First-principles data

Formula, Theory, Result
I41/amd YSi2(001) on F-43m ZnS(110), r2SCAN+rVV10, shortest nearest-neighbour distance across the interface 2.27 Å; interface dipole (ID) -0.464 eV
PdTe₂(0001) (P3̄m1)/WSe₂(0001) (P6₃/mmc) junction, r2SCAN+rVV10, shortest nearest-neighbour distance across the interface 3.58 Å; interface dipole (ID) 0.13 eV
NbSb₂(001) (C2/m)/Bi₂SiO₅(100) (Cmc2₁) junction, r2SCAN+rVV10, shortest nearest-neighbour distance across the interface 1.85 Å; interface dipole (ID) -0.03 eV
Bi(0001) (R3̄m)/AgAlS₂(110) (I4̄2d) junction, r2SCAN+rVV10, shortest nearest-neighbour distance across the interface 2.91 Å; interface dipole (ID) -0.91 eV
ZrSi₂(021) (Cmcm)/TlInTe₂(100) (I4/mcm) junction, r2SCAN+rVV10, shortest nearest-neighbour distance across the interface 2.60 Å; interface dipole (ID) 0.215 eV
Ag₂F(101̄0) (P3̄m1)/ZnGa₂O₄(100) (Fd3̄m) junction, r2SCAN+rVV10, shortest nearest-neighbour distance across the interface 1.95 Å; interface dipole (ID) -1.68 eV
Al(100) (Fm3̄m)/LaCuOSe(102) (P4/nmm) junction, r2SCAN+rVV10, shortest nearest-neighbour distance across the interface 1.80 Å; interface dipole (ID) 1.07 eV
Pm-3n Nb3Sn(110) on R-3m RbDyO2(10-14), r2SCAN+rVV10, shortest nearest-neighbour distance across the interface 2.05 Å; interface dipole (ID) 3.30 eV
TmTl(111) (Pm3̄m)/YOF(0001) (R3̄m) junction, r2SCAN+rVV10, shortest nearest-neighbour distance across the interface 2.25 Å; interface dipole (ID) 1.16 eV
In(101) (I4/mmm)/Pd₃Te₂(010) (Cmcm) junction, r2SCAN+rVV10, shortest nearest-neighbour distance across the interface 2.65 Å; CPD -0.717 eV
Ca₃Ti₂O₇(100) (Cmc2₁)/AlGaAs₂(001) (P4̄m2) [zincblende (100)] junction, r2SCAN+rVV10, shortest nearest-neighbour distance across the interface 1.89 Å
I-42d SiO2(101) on P-3m1 CaMg2Bi2(10-11), r2SCAN+rVV10, shortest nearest-neighbour distance across the interface 1.97 Å
Bi(0001) (R3̄m)/Bi₂Se₃(0001) (R3̄m) junction, r2SCAN+rVV10, shortest nearest-neighbour distance across the interface 3.16 Å; interface dipole (ID) -0.41 eV
Fm-3m VN(100) on I41md NbP(001), r2SCAN+rVV10, shortest nearest-neighbour distance across the interface 2.10 Å
PtSb(101̄0) (P6₃/mmc)/Pd₂Si(101̄0) (P6̄2m) junction, r2SCAN+rVV10, shortest nearest-neighbour distance across the interface 2.34 Å; CPD -0.0513 eV
Sb(0001) (R3̄m)/HgI₂(001) (P4₂/nmc) junction, r2SCAN+rVV10, shortest nearest-neighbour distance across the interface 3.75 Å; interface dipole (ID) -0.353 eV
Si(111) (Fd3̄m)/NbO₂(101) (I4₁/a) junction, r2SCAN+rVV10, shortest nearest-neighbour distance across the interface 1.70 Å
LaCuO₃(011̄2) (R3̄c)/CaSnO₃(101̄4) (R3̄) junction, r2SCAN+rVV10, shortest nearest-neighbour distance across the interface 2.10 Å; interface dipole (ID) -2.17 eV
Pm-3n W(100) on Fm-3m Cs2TeBr6(100), r2SCAN+rVV10, shortest nearest-neighbour distance across the interface 2.56 Å; interface dipole (ID) 1.26 eV
"MgAl₂O₄(100) (Fd3̄m)/SrHfO₃(010) (Pnma) junction, coincidence cell 2", r2SCAN+rVV10, shortest nearest-neighbour distance across the interface 1.85 Å
ScPd₃(110) (Pm3̄m)/InSb(110) (F4̄3m) junction, r2SCAN+rVV10, shortest nearest-neighbour distance across the interface 2.63 Å
Ru(0001) (P6₃/mmc)/B₆O(0001) (R3̄m) junction, r2SCAN+rVV10, shortest nearest-neighbour distance across the interface 2.08 Å; interface dipole (ID) -0.439 eV
HfN(100) (Fm3̄m)/Sc₂S₃(001) (Fddd) junction, r2SCAN+rVV10, shortest nearest-neighbour distance across the interface 2.38 Å; interface dipole (ID) -2.07 eV
TaB₂(101̄1) (P6/mmm)/MgO(100) (Fm3̄m) junction, r2SCAN+rVV10, shortest nearest-neighbour distance across the interface 2.40 Å; interface dipole (ID) 1.75 eV
Co₂MnGa(100) (Fm3̄m)/MgS(100) (Fm3̄m) junction, r2SCAN+rVV10, shortest nearest-neighbour distance across the interface 2.35 Å; interface dipole (ID) 1.70 eV
ScB₁₂(111) (Fm3̄m)/Cu(111) (Fm3̄m) junction, r2SCAN+rVV10, shortest nearest-neighbour distance across the interface 2.08 Å
Ag(100) (Fm3̄m)/BP(100) (F4̄3m) junction, r2SCAN+rVV10, shortest nearest-neighbour distance across the interface 2.37 Å; interface dipole (ID) -1.11 eV
Nb(111) (Im3̄m)/La₂O₃(0001) (P3̄m1) junction, r2SCAN+rVV10, shortest nearest-neighbour distance across the interface 2.09 Å; interface dipole (ID) 1.37 eV
MoP₂(010) (Cmc2₁)/MgF₂(110) (P4₂/mnm) junction, r2SCAN+rVV10, shortest nearest-neighbour distance across the interface 2.75 Å; interface dipole (ID) -0.137 eV
Pnma TiSi(210) on Fm-3m PbSe(100), r2SCAN+rVV10, shortest nearest-neighbour distance across the interface 2.40 Å
Ag(110) (Fm3̄m)/NbBO₄(110) (I4₁/amd) junction, r2SCAN+rVV10, shortest nearest-neighbour distance across the interface 2.24 Å; interface dipole (ID) -1.37 eV
Cmcm ZrGe2(001) on Pnnm FeP2(001), r2SCAN+rVV10, shortest nearest-neighbour distance across the interface 2.30 Å; interface dipole (ID) -0.74 eV